Computed values

[r²SCAN's bands with HSE06's correction to the gap (with spin-orbit coupling)] Ag3TaSe4 (P-43m), temperature: 900, carriers: electrons, doping: 19: calculated band gap with spin-orbit coupling = 2.46 eV
[r2SCAN] Ta2Ni2Rh (P4/mbm): calculated band gap with spin-orbit coupling = 0.00 eV
[r2SCAN] PtSe2 (platinum diselenide) (Cmcm): calculated band gap with spin-orbit coupling = 0.00 eV [experimental value: PtSe2 (1T, P-3m1): band gap 0.62 eV (film, bilayer, scanning tunneling spectroscopy)]
[r²SCAN+rVV10] SnGe3Te4 (Pmmm): calculated band gap with spin-orbit coupling = 0.00 eV